We ran B3LYP on T1-pentamolybdenum trisilicide and found that its conventional cell volume is 465.0 Å³ and its number of atoms in the cell is 32. When SnGeS4 in P3m1 is calculated with DFT-LDA, the conventional cell volume is 121.7 Å³, the number of atoms in the cell is 6 and the volume per atom is 20.29 Å³.